Calculated properties

Q: What does DFT (PBE) give for LiFeCrF6 (space group P4_2nm)?
A: The volume of the conventional unit cell is 206.6 Å³, the number of atoms in the cell is 18 and the volume per atom is 11.48 Å³.

Task: estimate the r2SCAN+U result for Ca2CrRuO6 (space group R-3).
Answer: volume of the conventional unit cell (hexagonal axes) 332.4 Å³ and number of formula units Z 3

Q: What does DFT (r2SCAN) give for AlNbO3 (space group Pmn21)?
A: The volume of the conventional unit cell is 210.8 Å³ and the number of atoms in the cell is 20.

Task: estimate the rSCAN result for W2RuAg (space group Cmmm).
Answer: volume of the conventional unit cell (Z = 2) 121.5 Å³

Task: estimate the DFT (r2SCAN) result for V3PtN (space group Pm-3m).
Answer: volume of the conventional unit cell (Z = 1) 59.78 Å³

Task: estimate the DFT (r2SCAN) result for Ag3AuS2 (space group R-3m).
Answer: volume of the conventional unit cell (hexagonal axes, Z = 3) 458.5 Å³ and volume per atom 25.47 Å³

Task: estimate the SevenNet-l3i5 (machine-learned potential) result for HfTiVN3 (space group P3m1).
Answer: volume of the conventional unit cell 59.53 Å³, number of formula units Z 1 and volume per atom 9.921 Å³

Q: What does mBEEF give for Ca5Mg (space group P-62m)?
A: The volume of the conventional unit cell is 243.0 Å³ and the number of formula units Z is 1.

Q: What does SevenNet-l3i5 (machine-learned potential) give for Rb (rubidium) (space group I4_1/amd)?
A: The volume of the conventional unit cell (4 atoms) is 460.5 Å³.

Task: estimate the DFT (PBE) result for HfCoP (space group Pnma).
Answer: volume of the conventional unit cell (12 atoms) 163.2 Å³

Task: estimate the DFT (r2SCAN) result for EuYPd2 (space group Amm2).
Answer: volume of the conventional unit cell 187.8 Å³ and number of formula units Z 2

Task: estimate the hybrid DFT (HSE06) result for AlB2As2Sb (space group P3m1).
Answer: volume of the conventional unit cell 108.7 Å³ and number of atoms in the cell 6

Q: What does MACE-MPA-0 (machine-learned potential) give for Sc4IrCoNi2 (space group R-3m)?
A: The volume of the conventional unit cell (hexagonal axes, 24 atoms) is 384.9 Å³.

Q: What does DFT (PBE) give for ordered Sn0.5Si0.5O2 (space group F-43m)?
A: The volume of the conventional unit cell is 543.9 Å³ and the number of atoms in the cell is 24.

Q: What does r2SCAN+rVV10 give for Sr3ThTe7 (space group Imm2)?
A: The volume of the conventional unit cell (Z = 2) is 777.0 Å³.

Q: What does hybrid DFT (HSE06) give for ZnIn3PSe4 (space group P1)?
A: The volume of the conventional unit cell is 247.5 Å³ and the number of atoms in the cell is 9.